crystal & functional & magnetic moment [μB/formula unit] \\
\hline
primitive tetragonal B4Rh4Y & r2SCAN & 0.00 \\